{"formula": "LiV2TcO9", "sg": "P4/n", "xc": "r²SCAN", "magnetic moment [μB/formula unit]": 0.00}
{"formula": "Zn₈RuTa₇O₂₈", "sg": "#1", "xc": "r²SCAN", "remark": "the magnetic order is undecided", "magnetic moment [μB/formula unit]": 3.00}
{"formula": "Tl₂Pt₂O₇", "sg": "#227", "xc": "r2SCAN+rVV10", "magnetic moment [μB/formula unit]": 0.00}
{"formula": "Rb2Au3Bi", "sg": "R3m", "xc": "PBE", "magnetic moment [μB/formula unit]": 0.00}
{"formula": "CuNi2O4", "sg": "I41/amd", "xc": "HSE06", "magnetic moment [μB/formula unit]": 1.00}
{"formula": "Ni₂Pd₃Pt₃", "sg": "#71", "xc": "r²SCAN", "magnetic moment [μB/formula unit]": 3.93}
{"formula": "CoIrCuZn", "sg": "#216", "xc": "PBEsol+SOC", "remark": "another spin order may be lower", "magnetic moment [μB/formula unit]": 2.09}
{"formula": "Os₁₁IrSi₁₂", "sg": "#1", "xc": "r²SCAN", "magnetic moment [μB/formula unit]": 0.00}